DFT (PBEsol) predicts that LuPo (R-3m) has a volume of the conventional unit cell (hexagonal axes, 6 atoms) of 174.8 Å³. hybrid DFT (HSE06) gives orthorhombic YBO₂Se (Cmc2₁) a volume of the conventional unit cell of 388.6 Å³ and a number of formula units Z of 4.